Calculated properties

At the HSE06 level, SrCuBi intermetallic [P-6m2, #187] shows a computed band gap of 0.0 eV.
According to PBEsol, ordered Hg0.8Zn0.2Se0.8Te0.2 [Imm2, #44] has a lowest Γ-point phonon frequency excluding acoustic modes (imaginary reported as negative) of 18.50 cm^-1.
At the LDA level, a neutral B interstitial in Mg8In [I4/mmm] (27-atom cell) shows a DOS near E_F (about ±0.4 eV) of 0.336 states/eV per atom.
At the r2SCAN level, SrTbAl3O7 [Cmm2] shows a nearest-neighbour Al–O distance of 1.72 Å, a nearest-neighbour Tb–O distance of 2.26 Å and a nearest-neighbour Sr–O distance of 2.52 Å.
At the r2SCAN level, the zinc sulfide Zn32S31 [P-43m, #215] shows a formation energy per atom of -0.9 eV per atom.
According to r2SCAN, the zirconium zinc aluminum carbide Zr4ZnAlC2 [P-6m2, #187] has a computed band gap of 0.0 eV.
According to r2SCAN+rVV10, C16H12BrNO [P-1, #2] has a second-order elastic constant C24 of -2.4 GPa, a second-order elastic constant C25 of -0.5 GPa, a second-order elastic constant C26 of -4.6 GPa, a second-order elastic constant C34 of -4.8 GPa, a second-order elastic constant C35 of -5.2 GPa and a second-order elastic constant C36 of 3.4 GPa.
According to r2SCAN, BaGa2As2O7 [R32, #155] (remark: doubtful) has a hole effective mass (harmonic mean over directions) of 1.852 mₑ.